DFT results

LAK gives PbN3I (space group P21/m) a computed energy gap of 2.69 eV.
HSE06 gives Cs2KGdBr6 (space group Fm-3m) a computed energy gap of 5.42 eV.
sX-LDA gives B2AsSb (space group R3m) a computed energy gap of 0.95 eV.
GW (G0W0 from r2SCAN) gives ZnPbF6 (space group R-3) (under uniaxial strain of +3% in the [1-100] direction, other dimensions fixed) a computed energy gap of 5.06 eV.
HSE06 gives Ti3Fe4Ge2Si2 (space group Immm) a computed energy gap of 0.00 eV.
r2SCAN predicts that VMoB3 (space group Cmcm) has a computed energy gap of 0.00 eV.
HSE06 gives Y2Se (space group P-3m1) a computed energy gap of 0.00 eV.
PBEsol with ACBN0's U's predicts that Tm2ZnS4 (space group Pnma) (on the r2SCAN structure) (remark: 4f levels left out) has a computed energy gap of 3.51 eV. Measurements on it find a band gap of 3.6 eV (olivine type).
MS-B86bl predicts that SbAl3N2P2 (space group P3m1) has a computed energy gap of 0.00 eV.
HSE06 predicts that Ce3Pu2O9 (space group I-4m2) has a computed energy gap of 0.19 eV.
HSE06 predicts that Y3CuSnS7 (space group P63) (+3% biaxial strain in the (0001) plane, other dimensions held) has a computed energy gap of 2.65 eV.
evGW@r2SCAN predicts that ordered In0.6Sc0.4N (space group C2/m) has a computed energy gap of 2.36 eV.
r2SCAN gives BaSiO3 (space group R-3m) a computed energy gap of 4.32 eV.
TPSSh predicts that ordered Cd0.5Hg0.5Te (space group P-4m2) (3/3 superlattice) has a computed energy gap of 0.52 eV.
HSE12s+SOC gives ZrSi2 (space group Cmcm) a computed energy gap of 0.00 eV. Measurements on it find a band gap of 0 eV (metallic, no gap).
PBE gives klockmannite CuSe a computed energy gap of 0.00 eV.